Simulation summary

Calculations on B₂Bi₂CaO₇ in Pnma, No. 62 with r²SCAN+rVV10 yield an elastic constant (C44) of 39.4 GPa, an elastic constant (C55) of 38.0 GPa and an elastic constant (C66) of 19.7 GPa.